When CaNb2O4 (Pbcm) is calculated with r²SCAN, the isochoric specific heat at 298 K is 0.450 J/(g K).
We ran r²SCAN on SrVTeO6 (P312, no. 149) and found that its isochoric specific heat at 298 K is 0.462 J/(g K).
When indium monosulfide (R-3m, no. 166) is calculated with r2SCAN+rVV10, the isochoric specific heat at 298 K is 0.313 J/(g K).
We ran r²SCAN on CaCuSF (P4/nmm) and found that its isochoric specific heat at 298 K is 0.588 J/(g K).
We ran r²SCAN on ZnTi2O2(PO4)2 (Fdd2) and found that its isochoric specific heat at 298 K is 0.655 J/(g K).
When Ba2WS5 (I4mm, no. 107) is calculated with r2SCAN+rVV10, the isochoric specific heat at 298 K is 0.297 J/(g K).
We ran r²SCAN on SrMg2P2 (P-3m1, no. 164) and found that its isochoric specific heat at 298 K is 0.568 J/(g K).
When V3O2F5 (Immm, no. 71) is calculated with r2SCAN+U, the isochoric specific heat at 298 K is 0.696 J/(g K).
We ran r²SCAN on sodium hydrogen cyanamide (Pbcm, no. 57) and found that its isochoric specific heat at 298 K is 1.23 J/(g K).
We ran r²SCAN on cadmium germanium nitride (I-42d, no. 122) and found that its isochoric specific heat at 298 K is 0.344 J/(g K).
We ran r²SCAN on LuCuO2 (R-3m) and found that its isochoric specific heat at 298 K is 0.300 J/(g K).
When TiVO3 (R-3) is calculated with r2SCAN+U, the isochoric specific heat at 298 K is 0.639 J/(g K).